zinc-blende indium(III) antimonide in F4̄3m, cubic; BEEF-vdW; lattice parameter a: 6.696 angstrom; vs measured: a = 6.48 Å (cubic)
europium gold phosphide (EuAuP) in P6₃/mmc, hexagonal; r2SCAN meta-GGA (remark: metallic, and in good metals electrons carry most of the heat); electronic thermal conductivity at 300 K from the Wiedemann–Franz law (PBEsol): 15 W m⁻¹ K⁻¹; K/G: 1.84; longitudinal sound velocity: 3.74 km s⁻¹; shear-wave speed cs: 2.10 km s⁻¹; average speed of sound: 2.34 km s⁻¹; Debye temp.: 248 K; minimum lattice thermal conductivity: 0.56 W m⁻¹ K⁻¹